Fe3 Zr1 (R-3m) by r2SCAN -> volume of the conventional unit cell (hexagonal axes, Z = 9) 513.7 Å³
Ce (P63/mmc) by PET-OMat-S (machine-learned potential) -> volume of the conventional unit cell 53.60 Å³, number of atoms in the cell 2
As1 Be3 K1 Te3 Zn1 (P3m1) by r2SCAN -> unit cell volume 214.3 Å³, number of atoms in the cell 9, volume per atom 23.81 Å³
γ′-Fe3NiN by r2SCAN -> unit cell volume 53.40 Å³, number of formula units Z 1, volume per atom 10.68 Å³
Ni1 O6 Ti3 (R3) by PBE -> cell volume (hexagonal axes, 30 atoms) 313.2 Å³
Hf3 S8 Zr1 (R-3m) by rev-vdW-DF2 -> cell volume (hexagonal axes, 36 atoms) 824.9 Å³
rhombohedral BaTiO3 by LDA -> conventional cell volume (hexagonal axes, Z = 3) 186.9 Å³
Co5 W1 (Cmmm) by PBEsol -> cell volume V 131.1 Å³, number of formula units Z 2, volume per atom 10.93 Å³